## (10-12) ThHg2 surface [P6_3/mmc, No. 194]
r²SCAN results
adsorption energy of whole NH3 in r2SCAN: -1.17 eV